formula; space group; system; theory; remark; result; measured
RbTl2SeF; P21/m, No. 11; -; r2SCAN+rVV10 shifted to the HSE06 gap; -; "n(589 nm) nearly ⊥ ab 2.68; n (λ = 589 nm, E at 6° to a) 3.64; refractive index for 589 nm light polarised parallel to the b-axis 3.71"; -
BaVTeO6; P-31c, No. 163; -; r2SCAN; -; total magnetic moment per atom 0.00 μB per atom; -
RbMg4AsP2; P4/mmm, No. 123; -; r2SCAN+rVV10; -; "energy above the convex hull 37 meV per atom; cohesion energy 3.07 eV atom⁻¹; mass density 2.69 g/cm³"; -
Mg2HgO3; P4/nmm; -; PET-OMat-S (machine-learned potential); -; min. optical phonon freq. at Γ (imag. as negative) 30.11 cm-1; -
Sr2PdPt4Ge3; P-4m2, No. 115; -; r2SCAN; -; DOS at the Fermi level (SOC included) 0.53 per eV per atom; -
Sr2BiScO6; P21/c, No. 14; holes; HSE06 + spin-orbit coupling; -; maximum PF/τ at 300 K 31 ×10¹⁰ W/(m K² s); -
Ca6SiGe5; C2, No. 5; -; SevenNet-l3i5 (machine-learned potential); -; "polycrystalline shear modulus in the Voigt-Reuss-Hill approximation 24.93 GPa; Hill-averaged Young's modulus 62.65 GPa; Poisson's ratio ν_H in the Hill approximation 0.257; longitudinal sound velocity v_l (polycrystalline) 4.653 km/s; polycrystalline transverse sound velocity 2.662 km/s; θ_D^el 301.8 K"; -
half-Heusler VCoSn; F-43m; -; r2SCAN; -; "elastic constant C11 285 GPa; elastic constant C12 102 GPa; elastic constant C44 49.5 GPa"; -
Ba5Bi3F; I4/mcm, No. 140; -; r2SCAN+rVV10; -; "modulus of rigidity 18 GPa; tensile modulus 45 GPa"; -
ScCu3Zn2; P63/mmc, No. 194; -; r2SCAN; -; "ε_1 at 633 nm -10; imaginary relative permittivity (2nk) at 633 nm 12"; -
WPt3; I4/mmm; at 5 GPa; HSE06; -; min. optical phonon freq. at Γ (imag. as negative) 109.7 cm-1; -
CdP4; P21/c, No. 14; -; r2SCAN + spin-orbit coupling; The undoped crystal's own electrons and holes change the coefficient by 10 μV/K or more up to 10¹⁹ per cm³ at 900 K, and the second set's often at heavier doping and lower temperature too. Those values hang on the gap, and on giving electrons and holes the same relaxation time. r2SCAN usually makes a gap too narrow. HSE06 gives these bands a gap of 1.03 eV; "intrinsic thermopower at 300 K with a scattering rate proportional to the density of states 894 uV/K; intrinsic thermopower at 600 K with a scattering rate proportional to the density of states 452 uV/K; intrinsic thermopower at 900 K with a scattering rate proportional to the density of states 282 uV/K"; -
TiRh6Al; P4/mmm, No. 123; -; r2SCAN; -; "modulus of rigidity 115 GPa; tensile modulus 300 GPa; Poisson coefficient 0.30; mass density 10.4 g/cm³; bulk modulus 247 GPa; universal anisotropy index A^U 1.1"; -
CoAl2SeO8; Cmmm, No. 65; -; PBEsol; -; total magnetic moment per atom 0.08 μB per atom; -
Ta2O5; C2, No. 5; -; HSE06; -; "optical dielectric constant 5.06; refractive index 2.25; linear birefringence 0.312; sub-bandgap reflectance 0.148; electronic polarizability 10.8 Å³ per formula unit"; Ta2O5 (phase not stated): electronic permittivity = 4.84 (from refractive index squared), refractive index = 2.24 (single crystal, at 514.5 nm)
Ra(OH)Cl; Pnma, No. 62; -; r2SCAN; -; "energy above the convex hull 0.0 meV per atom; cohesion energy 4.27 eV atom⁻¹; mass density 5.90 g/cm³; E_form (SOC) -2.282 eV atom⁻¹"; -
FeAl6; Cmcm; -; r2SCAN; -; "modulus of rigidity 66.9 GPa; tensile modulus 169 GPa; Poisson coefficient 0.26; mass density 3.52 g/cm³; bulk modulus 118 GPa; universal anisotropy index A^U 0.42"; density = 3.407 g/cm³ (X-ray)
Lu3Tl5; Cmcm, No. 63; -; r2SCAN; -; "plasma energy ħω_p 3.78 eV; Fermi velocity v_F (rms) 5.54 ×10⁵ m/s; ρλ 20.2 ×10⁻¹⁶ Ω m²; lowest plasma frequency ω_p 3.59 eV; ω_p,max 4.08 eV; ρλ along the most favorable axis 18.3 ×10⁻¹⁶ Ω m²"; -
YFe2GaC; Cmcm, No. 63; -; r2SCAN; -; "largest local spin moment inside an integration sphere 2.09 μ_B; total energy of the lowest non-AM ordering minus that of the lowest AM ordering -215 meV per magnetic atom"; -
Er3CuSnS7; P63; (11-20) surface, ending in half a plane of Cu2Sn2S2 over ErS2, from the bulk band edges; HSE06; 4f levels left out; surface electron affinity 4.00 eV; -
Mg2ScMoO6; P1, No. 1; -; r2SCAN+U; -; "avg. on-site spring constant k of Mg 165 N/m; avg. on-site spring constant k of Sc 260 N/m; avg. on-site spring constant k of Mo 524 N/m; avg. on-site spring constant k of O 206 N/m"; -
Sr2SnO4; Cmce, No. 64; Li_Sr; r2SCAN with HSE06 band edges; -; "ZPL position for electron capture by a center of charge 0 3.44 eV; relaxation energy E_rel (electron capture, initial charge 0) 1.16 eV; mean phonon energy of the q → q − 1 electron-capture transition with q = 0 47 meV; lower limit of the Huang-Rhys parameter for electron capture at q = 0 24.5; classical barrier height E_b for radiationless electron capture at defect charge 0 1.12 eV; luminescence band maximum for radiative capture of an electron by the defect with charge 0 2.28 eV"; -
LaMg3Si2; C2/m, No. 12; -; r2SCAN; -; "La 5d PDOS at E_F (states/eV/La atom) 0.72; La 4f PDOS at E_F (states/eV/La atom) 0.068; Si 3p PDOS at E_F (states/eV/Si atom) 0.14"; -
CrNi2Ga; P4/mmm, No. 123; -; r2SCAN; -; B_0 164 GPa; -
Zr6RhGa2; P-62m, No. 189; -; r2SCAN; -; "Zr 4d PDOS at E_F (states/eV/Zr atom) 1.25; Rh 4d PDOS at E_F (states/eV/Rh atom) 0.37; Ga 4s PDOS at E_F (states/eV/Ga atom) 0.021; Ga 4p PDOS at E_F (states/eV/Ga atom) 0.34"; -
Kr; Im-3m; -; r2SCAN+rVV10; -; theoretical smallest direct gap 7.940 eV; Kr (solid, Fm-3m): band gap = 11.6 eV (single crystal)
ZnMoN2; P63/mmc, No. 194; (10-10) biaxial strain, ε = +1.5%; PBEsol; -; "E_strain 6.902 meV per atom; mean in-plane stress σ_∥ (positive = tensile) 7.393 GPa"; -
MgPdPtZn; I-4m2, No. 119; -; r2SCAN; -; "electric field gradient V_zz at Mg -0.59 ×10²¹ V/m²; η_Q(Mg) 0.00; magnitude of the Mg quadrupole coupling constant 2.86 MHz; highest pure quadrupole resonance frequency of magnesium 0.858 MHz; electric field gradient V_zz at Pd 6.12 ×10²¹ V/m²; η_Q(Pd) 0.00"; -
Ti2Rh2GaAl; P-6m2, No. 187; -; optPBE-vdW; -; ΔE_f -0.75 eV atom⁻¹; -
CaPt2Ge2; P4/nmm, No. 129; -; r2SCAN; elastically unstable; mass density 10.2 g/cm³; -
Y2RhPd; P4/mmm, No. 123; -; r2SCAN; -; "shortest Y–Pd bond length 2.99 Å; shortest Y–Rh bond length 2.99 Å"; -
1T-TiS2; -; -; r2SCAN+rVV10; -; "interlayer sliding barrier 3.26 meV/Å²; sliding energy barrier (higher value if there are two interlayer gaps) 3.26 meV/Å²"; -